A dilute O solute on B's site in Sc2Co21B6 in Fm-3m was studied in r2SCAN, where its solution energy E_sol at solute saturation equals 5.26 eV, its volume change ΔV equals 1.1 Å³ per solute atom and its magnetic moment m of the solute equals 0.2 Bohr magnetons. Zr as a dilute alloying solute in anti-ThCr2Si2-type Gd2BiO2 was studied in r2SCAN (remark: it replaces Gd), where its solution energy E_sol at solute saturation equals -0.08 eV and its volume change ΔV equals -9.1 Å³ per solute atom. Cu as a dilute alloying solute in tetragonal SnO was studied in r2SCAN+rVV10 (remark: it replaces Sn), where its solution energy E_sol at solute saturation equals 1.82 eV, its volume change ΔV equals -2.0 Å³ per solute atom and its magnetic moment m of the solute equals 0.6 Bohr magnetons. Pd as a dilute alloying solute in C2 Ta1 Ti1 in P4/mmm was studied in r2SCAN (remark: it replaces C), where its solution energy E_sol at solute saturation equals 3.13 eV and its volume change ΔV equals 12.5 Å³ per solute atom. Within r2SCAN, Si as a dilute alloying solute in D019 Mn3Ge (remark: it replaces Ge) is found to have a solution energy E_sol at solute saturation of 0.22 eV and a volume change ΔV of -4.8 Å³ per solute atom. Si as a dilute alloying solute in Ge3 Sc5 in P6_3/mcm was studied in r2SCAN (remark: it replaces Ge), where its solution energy E_sol at solute saturation equals 0.00 eV and its volume change ΔV equals -1.2 Å³ per solute atom. Within r2SCAN, Cu as a dilute alloying solute in ordered Zr0.125Ti0.875N in Fm-3m (remark: it replaces Zr) is found to have a solution energy E_sol at solute saturation of 1.16 eV and a volume change ΔV of -4.7 Å³ per solute atom. Within r2SCAN, Nb as a dilute alloying solute in α-Zr5Si4 (remark: it replaces Zr) is found to have a solution energy E_sol at solute saturation of -0.13 eV and a volume change ΔV of -5.8 Å³ per solute atom.